DFT results

Pd2Ge in P4/nmm | r2SCAN | field gradient Vzz (Ge) -6.51 ×10²¹ V/m² | field gradient's asymmetry (Ge) 0.00 | quadrupole coupling size (Ge) 30.8 MHz | highest NQR line (Ge) 5.14 MHz